La2WO6 in I-42m, tetragonal
functional: G₀W₀@r²SCAN
calculated excess of the least direct gap over the band gap by G0W0, before the exciton: 0.16 eV